Computed values

HSE06 hybrid DFT gives Be3Po2Te [Cmc2_1] a formation energy from the elements of -0.28 eV per atom.
r2SCAN meta-GGA gives YFe2Al2B [P4/mmm] a formation energy from the elements of -0.35 eV per atom.
r2SCAN meta-GGA gives ordered AgGa0.5Al0.5 [R3m] a formation energy from the elements of 0.01 eV per atom.
vdW-DF3-opt1 predicts that HfTe2I2 [P-1] (remark: doubtful: it includes the strain energy of another functional's geometry) has a formation energy from the elements of -0.85 eV per atom.
r2SCAN+U predicts that Cu3In2GaO6 [P63/mcm] has a formation energy from the elements of -1.47 eV per atom.
r2SCAN meta-GGA predicts that hP12-WB2 [P63/mmc] has a formation energy from the elements of -0.33 eV per atom.
r2SCAN meta-GGA predicts that VNiRuGa [I-4m2] has a formation energy from the elements of -0.38 eV per atom.
revTPSS predicts that natrotantite (Na2Ta4O11) has a formation energy from the elements of -2.72 eV per atom.
r2SCAN meta-GGA gives SrMg2CrH8 [P-3m1] a formation energy from the elements of -0.30 eV per atom.
TM predicts that ZrTa2S2Se4 [P3m1] (remark: doubtful: it includes the strain energy of another functional's geometry) has a formation energy from the elements of -1.05 eV per atom.
r2SCAN meta-GGA gives Ba4Pt2Ag5 [P2/m] a formation energy from the elements of -0.40 eV per atom.
r2SCAN meta-GGA predicts that Y2NiF8 [C2/m] has a formation energy from the elements of -3.84 eV per atom.
MACE-MPA-0 (machine-learned potential) predicts that Pt3FePdNi3 [P4mm] has a formation energy from the elements of -0.09 eV per atom.
r2SCAN+U+rVV10 gives Co2TiO3(TeO3) [P-3] a formation energy from the elements of -1.84 eV per atom.
r2SCAN meta-GGA predicts that K3Sr(PO4)2 [C2/m] has a formation energy from the elements of -2.52 eV per atom.
MACE-MPA-0 (machine-learned potential) gives IrPdAl4 [C2/m] a formation energy from the elements of -0.66 eV per atom.
r2SCAN meta-GGA predicts that Sr2Rh2Si [C2/c] has a formation energy from the elements of -0.64 eV per atom.
r2SCAN+rVV10 predicts that HgGa2S2 [R-3m] has a formation energy from the elements of -0.61 eV per atom.
DFT (PBEsol) gives Cu2Al2S3Te [C2] a formation energy from the elements of -0.66 eV per atom.
r2SCAN meta-GGA gives ordered Mg0.25Cd0.75Te [R3m] a formation energy from the elements of -0.69 eV per atom.
When Si2Te3 (P-31c) is measured, the formation enthalpy is -18.6 kcal/mol (298 K). HSE06+D3 predicts that Si2Te3 [C2] has a formation energy from the elements of -0.05 eV per atom.
r2SCAN meta-GGA gives ordered CdHf0.5Zr0.5N2 [Imma] (Imma order with 46% unlike pairs) a formation energy from the elements of -0.93 eV per atom.
MACE-MPA-0 (machine-learned potential) gives Ba2MgCd4Al3 [P-4m2] a formation energy from the elements of -0.21 eV per atom.
r2SCAN meta-GGA gives Sr2Rh2CuGe3 [Amm2] a formation energy from the elements of -0.68 eV per atom.